Computed values

## rhombohedral Sc4AuAg2Cd [R-3m, No. 166]
SCAN results
computed energy band gap: 0.00 eV

## PaBr3Cl [Cmcm]
HSE results
computed energy band gap: 2.95 eV

## orthorhombic LiNpSb2O8 [Cmmm, No. 65]
r²SCAN+U results
computed energy band gap: 2.06 eV

## monoclinic Hg3SeTe2 [Cm, No. 8], Cm order
PBEsol0 results
computed energy band gap: 0.57 eV

## rhombohedral LaAlPAs [R3m, No. 160]
GGA-PBEsol results
computed energy band gap: 1.17 eV

## Cu9(PO4)8 [P-1]
HSE results
computed energy band gap: 0.20 eV

## monoclinic ordered Sb2Te0.5Se2.5 [P21/c, No. 14]
HSE results
computed energy band gap: 1.16 eV

## hexagonal La2O3 [P-3m1, No. 164]
DD-r²SCANH+SOC results
computed energy band gap: 6.04 eV
lab value: band gap = 6.0 eV (approximate)

## ZnInCd3 [Cm]
HSE results
computed energy band gap: 0.00 eV

## orthorhombic ordered Cd0.5Zn0.5S [Amm2, No. 38]
OFR2 results
remark: doubtful: the gap is so narrow that the bands may be crossed or inverted
computed energy band gap: 0.14 eV

## monoclinic CuSbS4 [C2/c, No. 15]
HISS results
computed energy band gap: 1.90 eV

## Fe5Co6Al, (001) film, about 12 Å thick ({110} on the underlying cubic axes)
r²SCAN results
computed energy band gap: 0.00 eV

## monoclinic Cu4AlGa2BS8 [C2, No. 5], -1% biaxial strain in the (001) plane
SCAN+rVV10 results
computed energy band gap: 1.80 eV

## tetragonal Ho3PON4 [I4/mcm, No. 140]
HSE results
remark: 4f levels left out
computed energy band gap: 2.73 eV

## orthorhombic LuScS2F2 [Imma, No. 74]
HSE results
computed energy band gap: 1.86 eV

## hexagonal ScTiCuAl3 [P-6m2, No. 187], 2 + 2 superlattice
HSE results
computed energy band gap: 0.00 eV